Calculated properties

With DFT-r2SCAN, we obtain for Hf6CuBi2 [P-62m] an average interband dielectric loss factor ε″ over the 800–2500 nm band of 26.
Calculations on W2Zn9Ga3 [P-3m1] with DFT-r2SCAN yield an average interband dielectric loss factor ε″ over the 800–2500 nm band of 12.
With DFT-r2SCAN, we obtain for LaAu2GaAl4 [P4/nmm] an average interband dielectric loss factor ε″ over the 800–2500 nm band of 30.
With DFT-r2SCAN, we obtain for FeNi3 [Imm2] an average interband dielectric loss factor ε″ over the 800–2500 nm band of 33.
Calculations on Hf2Ta3Ir [P6_3/mmc] with DFT-r2SCAN yield an average interband dielectric loss factor ε″ over the 800–2500 nm band of 40.
Calculations on LaCuP2 [P4/nmm] with DFT-r2SCAN yield an average interband dielectric loss factor ε″ over the 800–2500 nm band of 14.
With DFT-r2SCAN, we obtain for HfZr2Ir2In3 [Amm2] an average interband dielectric loss factor ε″ over the 800–2500 nm band of 42.
Calculations on Zr2Pt9Ge [P4/mmm] with DFT-r2SCAN yield an average interband dielectric loss factor ε″ over the 800–2500 nm band of 27.